r2SCAN+rVV10 gives C₉H₉BrN₂O₄ (P-1) a single-crystal elastic constant C11 of 23.3 GPa, a single-crystal elastic constant C12 of 11.4 GPa, a single-crystal elastic constant C13 of 13.5 GPa, a single-crystal elastic constant C22 of 19.5 GPa, a single-crystal elastic constant C23 of 17.0 GPa and a single-crystal elastic constant C33 of 28.5 GPa.